Simulation summary

With r²SCAN+rVV10, we obtain for lithium bismuth indium chloride (LiBiIn$_{2}$Cl$_{6}$) (P2$_{1}$/c) a number of 3p electrons per chlorine atom in filled states of 5.5 and a VBM-referenced center of mass of the occupied Cl 3p partial DOS of -2.60 eV.
Calculations on rubidium yttrium fluoride (RbYF$_{4}$) (Cmcm) with DFT (r2SCAN) yield a number of 4p electrons per rubidium atom in filled states of 6.0, a VBM-referenced center of mass of the occupied Rb 4p partial DOS of -6.55 eV, a number of 4d electrons per yttrium atom in filled states of 1.0, a VBM-referenced center of mass of the occupied Y 4d partial DOS of -1.92 eV, a number of 2p electrons per fluorine atom in filled states of 5.6 and a VBM-referenced center of mass of the occupied F 2p partial DOS of -1.12 eV.
With DFT (r2SCAN), we obtain for intermetallic Y$_{11}$Fe$_{4}$Ga$_{9}$ (Cmmm) a number of 4p electrons per gallium atom in filled states of 2.3 and a mean energy of the filled gallium 4p states measured from the Fermi level of -1.99 eV.
With DFT (r2SCAN), we obtain for AgGa2O2(AsO4) (C2/c) a number of 4d electrons per silver atom in filled states of 9.9, a VBM-referenced center of mass of the occupied Ag 4d partial DOS of -1.19 eV, a number of 4s electrons per gallium atom in filled states of 0.5, a VBM-referenced center of mass of the occupied Ga 4s partial DOS of -6.54 eV, a number of 4p electrons per gallium atom in filled states of 0.7 and a VBM-referenced center of mass of the occupied Ga 4p partial DOS of -4.42 eV.
With r²SCAN+U+rVV10, we obtain for K3CaCr2Cl9 (P-3m1) a number of 3p electrons per potassium atom in filled states of 6.0, a mean energy of the filled potassium 3p states measured from the Fermi level of -14.64 eV, a number of 3d electrons per chromium atom in filled states of 4.6, a mean energy of the filled chromium 3d states measured from the Fermi level of -2.62 eV, a number of 3p electrons per chlorine atom in filled states of 5.7 and a mean energy of the filled chlorine 3p states measured from the Fermi level of -4.38 eV.
Calculations on intermetallic Zr$_{10}$Zn$_{3}$Bi$_{3}$ (P$\bar{6}$2m) with DFT (r2SCAN) yield a number of 4d electrons per zirconium atom in filled states of 3.2, a mean energy of the filled zirconium 4d states measured from the Fermi level of -1.46 eV, a number of 3d electrons per zinc atom in filled states of 9.9, a mean energy of the filled zinc 3d states measured from the Fermi level of -6.80 eV, a number of 6s electrons per bismuth atom in filled states of 1.5 and a mean energy of the filled bismuth 6s states measured from the Fermi level of -11.89 eV.
With DFT (r2SCAN), we obtain for intermetallic YbCu$_{4}$Cd (F$\bar{4}$3m) a number of 5d electrons per ytterbium atom in filled states of 2.8, a mean energy of the filled ytterbium 5d states measured from the Fermi level of -3.07 eV, a number of 4f electrons per ytterbium atom in filled states of 13.7, a mean energy of the filled ytterbium 4f states measured from the Fermi level of -0.35 eV, a number of 3d electrons per copper atom in filled states of 9.8 and a mean energy of the filled copper 3d states measured from the Fermi level of -3.06 eV.
With DFT (r2SCAN), we obtain for strontium osmium fluoride (SrOs$_{2}$F$_{11}$) (I4/mcm) a number of 5d electrons per osmium atom in filled states of 5.2, a VBM-referenced center of mass of the occupied Os 5d partial DOS of -5.04 eV, a number of 2p electrons per fluorine atom in filled states of 5.5 and a VBM-referenced center of mass of the occupied F 2p partial DOS of -5.74 eV.
With r²SCAN+rVV10, we obtain for platinum iridium sulfide (Pt$_{3}$IrS$_{8}$) (R$\bar{3}$m) a number of 5d electrons per platinum atom in filled states of 8.2, a mean energy of the filled platinum 5d states measured from the Fermi level of -4.11 eV, a number of 5d electrons per iridium atom in filled states of 7.4, a mean energy of the filled iridium 5d states measured from the Fermi level of -2.83 eV, a number of 3p electrons per sulfur atom in filled states of 4.4 and a mean energy of the filled sulfur 3p states measured from the Fermi level of -3.50 eV.
Calculations on barium lanthanum selenide (BaLa$_{4}$Se$_{5}$) (C2/m) with r²SCAN+rVV10 yield a number of 5p electrons per barium atom in filled states of 6.0, a mean energy of the filled barium 5p states measured from the Fermi level of -14.14 eV, a number of 5d electrons per lanthanum atom in filled states of 2.1, a number of 4f electrons per lanthanum atom in filled states of 0.2, a mean energy of the filled lanthanum 4f states measured from the Fermi level of -2.39 eV and a number of 4p electrons per selenium atom in filled states of 4.6.
With DFT (r2SCAN), we obtain for Ag$_{2}$HgSiSe$_{2}$S$_{2}$ (C2) a number of 4d electrons per silver atom in filled states of 9.8, a VBM-referenced center of mass of the occupied Ag 4d partial DOS of -3.26 eV, a number of 5d electrons per mercury atom in filled states of 10, a VBM-referenced center of mass of the occupied Hg 5d partial DOS of -6.84 eV, a number of 3p electrons per silicon atom in filled states of 2.2 and a number of 4p electrons per selenium atom in filled states of 4.7.
With DFT (r2SCAN), we obtain for Sr2Ga5Sn (Cmcm) a number of 4s electrons per gallium atom in filled states of 1.1, a mean energy of the filled gallium 4s states measured from the Fermi level of -6.65 eV, a number of 4p electrons per gallium atom in filled states of 2.3, a mean energy of the filled gallium 4p states measured from the Fermi level of -3.25 eV, a number of 5s electrons per tin atom in filled states of 1.4 and a mean energy of the filled tin 5s states measured from the Fermi level of -7.69 eV.